{"compound": "HfTiTa2Si8", "space_group": "Pm", "system": "neutral Ta vacancy (site 1 of 2), 24-atom cell", "method": "r²SCAN", "average outward displacement of the defect's nearest neighbors [Å]": -0.094, "largest displacement of a host atom [Å]": 0.133}